{"compound": "BaSrIn2Cl6", "space_group": "R3", "method": "r2SCAN+rVV10 shifted to the HSE06 gap", "direct absorption edge (α = 1 μm⁻¹) [eV]": 4.18, "calculated absorption threshold measured from the band-gap energy [eV]": 0.19, "direct absorption edge (α = 10 μm⁻¹) [eV]": 4.33, "absorption coefficient at 589 nm from direct transitions [per μm]": 0.00, "theoretical maximum power conversion efficiency of a 0.5 μm thick solar cell from direct absorption [%]": 0.0}
{"compound": "rhombohedral LaCrO3", "method": "r2SCAN+U shifted to the HSE06 gap", "direct absorption edge (α = 1 μm⁻¹) [eV]": 4.67, "calculated absorption threshold measured from the band-gap energy [eV]": 0.20, "direct absorption edge (α = 10 μm⁻¹) [eV]": 5.28, "absorption coefficient at 589 nm from direct transitions [per μm]": 0.00, "theoretical maximum power conversion efficiency of a 0.5 μm thick solar cell from direct absorption [%]": 0.0}
{"compound": "C13H7Cl2FO2", "space_group": "#4", "method": "r2SCAN+rVV10 shifted to the HSE06 gap", "direct absorption edge (α = 1 μm⁻¹) [eV]": 3.68, "calculated absorption threshold measured from the band-gap energy [eV]": 0.00, "direct absorption edge (α = 10 μm⁻¹) [eV]": 4.23, "absorption coefficient at 589 nm from direct transitions [per μm]": 0.00, "theoretical maximum power conversion efficiency of a 0.5 μm thick solar cell from direct absorption [%]": 0.6}
{"compound": "TlH2SCl", "space_group": "#51", "method": "r2SCAN shifted to the HSE06 gap+SOC", "direct absorption edge (α = 1 μm⁻¹) [eV]": 3.28, "calculated absorption threshold measured from the band-gap energy [eV]": 0.09, "direct absorption edge (α = 10 μm⁻¹) [eV]": 4.16, "absorption coefficient at 589 nm from direct transitions [per μm]": 0.00, "theoretical maximum power conversion efficiency of a 0.5 μm thick solar cell from direct absorption [%]": 2.3}
{"compound": "Ag3Al2F9", "space_group": "#167", "method": "r2SCAN shifted to the HSE06 gap", "direct absorption edge (α = 1 μm⁻¹) [eV]": 5.27, "calculated absorption threshold measured from the band-gap energy [eV]": 0.82, "direct absorption edge (α = 10 μm⁻¹) [eV]": 7.10, "absorption coefficient at 589 nm from direct transitions [per μm]": 0.00, "theoretical maximum power conversion efficiency of a 0.5 μm thick solar cell from direct absorption [%]": 0.0}
{"compound": "Cs2AgNbSe4", "space_group": "#70", "method": "r2SCAN+rVV10 shifted to the HSE06 gap", "direct absorption edge (α = 1 μm⁻¹) [eV]": 2.83, "calculated absorption threshold measured from the band-gap energy [eV]": 0.16, "direct absorption edge (α = 10 μm⁻¹) [eV]": 3.07, "absorption coefficient at 589 nm from direct transitions [per μm]": 0.00, "theoretical maximum power conversion efficiency of a 0.5 μm thick solar cell from direct absorption [%]": 6.3}
{"compound": "TlAlBr4", "space_group": "P2/c", "method": "r2SCAN+rVV10 shifted to the HSE06 gap", "direct absorption edge (α = 1 μm⁻¹) [eV]": 5.18, "calculated absorption threshold measured from the band-gap energy [eV]": 0.22, "direct absorption edge (α = 10 μm⁻¹) [eV]": 5.46, "absorption coefficient at 589 nm from direct transitions [per μm]": 0.00, "theoretical maximum power conversion efficiency of a 0.5 μm thick solar cell from direct absorption [%]": 0.0}
{"compound": "Cs4PrAc3O8", "space_group": "#166", "method": "r2SCAN shifted to the HSE06 gap", "remark": "4f levels left out", "direct absorption edge (α = 1 μm⁻¹) [eV]": 4.07, "calculated absorption threshold measured from the band-gap energy [eV]": 0.38, "direct absorption edge (α = 10 μm⁻¹) [eV]": 5.33, "absorption coefficient at 589 nm from direct transitions [per μm]": 0.00, "theoretical maximum power conversion efficiency of a 0.5 μm thick solar cell from direct absorption [%]": 0.1}